Calculated properties

We ran DFT (PBEsol) on trigonal Pb7Si (space group No. 156) and found that its unit cell volume is 304.3 Å³ and its number of atoms in the cell is 8.

We ran DFT (PBEsol) on trigonal CdCl6InTl (space group No. 149) and found that its cell volume (9 atoms) is 266.3 Å³.

We ran r2SCAN meta-GGA on Zr4Ta2SiC4 (space group C2/m) and found that its cell volume V is 321.8 Å³ and its number of atoms in the cell is 22.

When trigonal CK2Sn2Te (space group No. 156) is calculated with DFT (PBEsol), the unit-cell volume is 164.4 Å³ and the number of atoms in the cell is 6.

When trigonal CHf2N2Nb (space group No. 156) is calculated with DFT (PBEsol), the unit cell volume (Z = 1) is 68.12 Å³.

When rhombohedral Ge3Se4Sn (space group No. 166) is calculated with r2SCAN meta-GGA, the unit cell volume (hexagonal axes) is 561.0 Å³ and the number of formula units Z is 3.

We ran r2SCAN meta-GGA on tetragonal AlFeRuTi (space group No. 119) and found that its cell volume V (8 atoms) is 105.8 Å³ and its volume per atom is 13.22 Å³.

When cubic GeNi4O8Ti (space group No. 216) is calculated with DFT (PBEsol), the conventional cell volume is 558.5 Å³ and the number of formula units Z is 4.

When tetragonal Ba2O6SnTi (space group No. 123) is calculated with MACE-MPA-0 (machine-learned potential), the unit cell volume is 138.4 Å³ and the number of atoms in the cell is 10.

We ran DFT-LDA on rhombohedral As3Mg8Se7Zr2 (space group No. 160) and found that its unit-cell volume (hexagonal axes, Z = 3) is 1174 Å³.

We ran SevenNet-l3i5 (machine-learned potential) on orthorhombic AsFSr (space group No. 63) (remark: doubtful: it relaxed to a cell whose proportions differ from the given one's by over 8%) and found that its unit cell volume (12 atoms) is 247.2 Å³.

We ran DFT (PBE) on CsRbCa2H6 (space group Fm-3m) and found that its cell volume is 769.2 Å³ and its number of formula units Z is 4.